Crystal, Space group, System, Theory, Remark, Result
W3MoO12, I4mm, "+2% biaxial strain in the (110) plane, other dimensions held", DFT-HSE06, -, calculated smallest valence-to-conduction band gap at the same k-point 1.431 eV; strain energy 9.644 meV atom⁻¹; mean biaxial stress (tension positive) 5.655 GPa
Cs2Se3, Cmc21, at 300 K, r2SCAN+rVV10, -, median free path of the heat carriers 12 nm; median heat-carrier speed 1.2 km s⁻¹; median relaxation time τ of the heat carriers 9.4 ps
K2ZnGeCl6, "R3, rhombohedral", -, PET-OMat-S (machine-learned potential), without LO-TO splitting, ω_max(Γ) 331 cm⁻¹
amorphous HfO2, -, "Mg on Hf's site, mean over sites", DFT-HSE06, this method missed its lab check; a learned potential made the glass, vertical trap level above the valence band edge for q = -1 → -2 2.90 eV; vertical (Franck–Condon) -1 → -2 transition level below the CBM 2.72 eV
film of SiO2(100) (I-42d) on cubic SrZrO3(110), -, -, r2SCAN+rVV10, -, d_min (film–substrate) 1.61 Å
Zr6FeAg2, "P-62m, hexagonal", -, DFT-r2SCAN, -, resistivity–mean free path product along the worst axis 34.2 ×10⁻¹⁶ Ω m²
RhAgZn6, Pmm2, -, DFT-r2SCAN, -, "plasma frequency 6.28 eV; v_F,rms 8.69 ×10⁵ m/s; resistivity–mean free path product (ρλ) 11.4 ×10⁻¹⁶ Ω m²; smallest principal plasma frequency 4.99 eV; maximum Drude plasma frequency 7.81 eV; ρλ product along the best axis 7.87 ×10⁻¹⁶ Ω m²"
MgTiO2, "C2/m, monoclinic", -, r2SCAN+U, -, ρ 4.39 g cm⁻³; E_hull (compound itself excluded from the hull) 91 meV atom⁻¹
FrCuCoS2, "I-4m2, tetragonal", -, r2SCAN shifted to the HSE06 gap, -, refractive index at 589 nm (E ⊥ c) 2.80; n_c(589 nm) 2.26
TaPd2Ni, "P4/mmm, tetragonal", -, DFT-HSE06, -, E_form -0.27 eV atom⁻¹
In5P3AsSb, Cm, +1.5% biaxial strain in the (001) plane, DFT-r2SCAN, -, mean atomic volume 28.4 Å3/atom
GaVF3, Pm-3m, -, r2SCAN+U shifted to the HSE06 gap, -, "direct contribution to the absorption coefficient at 589 nm 0.54 per μm; ideal solar cell efficiency η (thickness L = 0.5 μm, direct absorption) 14.4 %"